{"compound": "Mn6Mg4KO15", "space_group": "#229", "method": "r2SCAN+U", "ε1 at 633 nm": 2.7, "imaginary permittivity ε″ at 633 nm": 0.76}
{"compound": "Au2Ca3Ge", "space_group": "#65", "method": "DFT (r2SCAN)", "ε1 at 633 nm": -7.4, "imaginary permittivity ε″ at 633 nm": 9.3}
{"compound": "AlGe", "space_group": "P-1", "method": "DFT (r2SCAN)", "ε1 at 633 nm": 18, "imaginary permittivity ε″ at 633 nm": 31}
{"compound": "Ga3Zn4", "space_group": "#71", "method": "DFT (r2SCAN)", "ε1 at 633 nm": -43, "imaginary permittivity ε″ at 633 nm": 24}
{"compound": "Cu4Pd5Fe", "space_group": "#123", "method": "DFT (r2SCAN)", "ε1 at 633 nm": -11, "imaginary permittivity ε″ at 633 nm": 21}
{"compound": "Co3La2", "space_group": "#164", "method": "r2SCAN+rVV10", "ε1 at 633 nm": 3.7, "imaginary permittivity ε″ at 633 nm": 24}
{"compound": "Ba2LaIn2Bi4", "space_group": "C2/m", "method": "r2SCAN+rVV10", "ε1 at 633 nm": 13, "imaginary permittivity ε″ at 633 nm": 13}
{"compound": "MoNb2Ta3", "space_group": "#11", "method": "DFT (r2SCAN)", "ε1 at 633 nm": -2.7, "imaginary permittivity ε″ at 633 nm": 18}